DFT results

TiTa2NbAl8 [Imm2] | PET-OMAD-S (machine-learned potential) | conventional cell volume (Z = 2) 378.1 Å³
cubic GeTe [Fm-3m] | PBE | cell volume V (8 atoms) 218.5 Å³ | volume per atom 27.32 Å³